DFT results

trigonal Cd2EuAs2 (P-3m1); r2SCAN+rVV10; bulk/shear modulus ratio 1.75; speed of longitudinal sound waves 3.77 km/s; shear wave velocity 2.14 km/s; mean sound speed 2.38 km/s; θ_Debye 244 K; minimum lattice thermal conductivity 0.53 W/(m K)